At the DFT-LDA level, the (010) surface of Mg2Zn3SSe4 (Imm2) (8.1 Å film) shows a surface electron affinity of 3.9 eV.
According to r2SCAN meta-GGA, the zirconium niobium silicide ZrNb$_{2}$Si$_{2}$ (P4/mbm) has a colour CIELAB (L*) of 77, a colour CIELAB (a*) of 0.00, a colour CIELAB (b*) of 3 and a colour CIELAB (C*) of 3.
At the r2SCAN meta-GGA level, the lutetium cobalt carbide LuCoC (P4$_{2}$/mmc) shows a plasma frequency of 1.18 eV, a rms Fermi velocity of 1.56 ×10⁵ m/s, a resistivity times mean free path of 57.8 ×10⁻¹⁶ Ω m², a lowest plasma frequency of 1.16 eV, a highest plasma frequency of 1.20 eV and a resistivity times mean free path along best axis of 53.3 ×10⁻¹⁶ Ω m².
At the HSE06 hybrid DFT level, Pd$_{2}$Au$_{2}$Al intermetallic (I4/mmm) shows a density of states within about 0.2 eV of the Fermi level of 0.246 states/eV per atom.
At the r2SCAN meta-GGA level, Ba$_{6}$Sr$_{2}$Pt intermetallic (Fm-3m) shows a states at Fermi level with spin-orbit coupling of 0.86 per eV per atom.
At the r2SCAN meta-GGA level, Pt$_{6}$CuAl$_{5}$ intermetallic (Immm) shows a states at Fermi level with spin-orbit coupling of 0.27 per eV per atom and a cohesive energy with spin-orbit coupling of 5.30 eV/atom.
According to r2SCAN meta-GGA, Sr3Zn4In2 (C2/m) has a plasma frequency of 3.55 eV, a rms Fermi velocity of 4.95 ×10⁵ m/s, a resistivity times mean free path of 21.0 ×10⁻¹⁶ Ω m², a lowest plasma frequency of 3.03 eV, a highest plasma frequency of 3.99 eV and a resistivity times mean free path along best axis of 16.9 ×10⁻¹⁶ Ω m².
At the r²SCAN+U level, the magnesium zinc nickel oxide Mg$_{14}$ZnNiO$_{16}$ (P4/mmm) shows an electrons per atom (filled shells, Zn 3d) of 9.9, a band centre from the valence band top (filled shells, Zn 3d) of -4.54 eV, an electrons per atom (filled shells, Ni 3d) of 8.2, a band centre from the valence band top (filled shells, Ni 3d) of -2.58 eV, an electrons per atom (filled shells, O 2p) of 5.5 and a band centre from the valence band top (filled shells, O 2p) of -2.46 eV.
According to r²SCAN + SOC, electrons in the conduction band of magnesium hafnium nitride MgHfN$_{2}$ (Pnma) has a Seebeck coefficient at 900 K (doping 1e+18 per cm³) of -631 μV/K, a Seebeck coefficient at 900 K (doping 1e+19 per cm³) of -433 μV/K, a Seebeck coefficient at 900 K (doping 1e+20 per cm³) of -240 μV/K and a Seebeck coefficient at 900 K (doping 1e+21 per cm³) of -88 μV/K.
According to r2SCAN meta-GGA, the calcium bismuth copper sulfide CaBiCuS$_{3}$ (P2$_{1}$/m) has a quadrupole coupling size (Bi) of 129 MHz, a highest NQR line (Bi) of 21.2 MHz, a field gradient Vzz (Cu) of 2.07 ×10²¹ V/m², a field gradient's asymmetry (Cu) of 0.37, a quadrupole coupling size (Cu) of 11.0 MHz and a highest NQR line (Cu) of 5.64 MHz.
According to the study of doping limits (r²SCAN+rVV10, against HSE06's band edges), AgO$_{3}$Te (P2$_{1}$/m) has a p-type doping limit above the valence-band top of 0.96 eV.
According to r²SCAN+rVV10, amorphous Si$_{0.59}$Mg$_{0.27}$B$_{0.14}$O$_{0.601}$N$_{0.706}$ (remark: a learned potential made the glass) has a mean bond length of 1.796 Å and a formation energy of -1.868 eV/atom.
According to HSE06 hybrid DFT, ScCo$_{4}$Zn intermetallic (F-43m) (+3% strain applied along the [111] axis) has a volume of 14 Å³ per atom.
According to r²SCAN with HSE06 band edges, a CuSe$_{2}$ contact on 4H-SiC (000-1) (remark: this method failed its lab check) has an electron barrier of 2.01 eV and a hole barrier of 1.13 eV.
At the r2SCAN meta-GGA level, SrAu$_{2}$Zn$_{9}$ intermetallic (I4$_{1}$/amd) shows an interband ε2 (3 eV) of 13 and an interband ε2 (5 eV) of 3.9.
At the r²SCAN+rVV10 level, Bi$_{2}$Pb$_{2}$Se$_{3}$Te$_{2}$ (P-3m1) shows a density of 7.83 g/cm³, an energy above competing phases of 0 meV/atom and a cohesive energy of 3.20 eV/atom.